Computed values

DFT-LDA run on In₂GaAlN₄ (#111), neutral Ga vacancy, 32-atom host supercell finished: net μ_spin per cell = 3 μ_B, max. atomic spin moment ms = 0.384 μ_B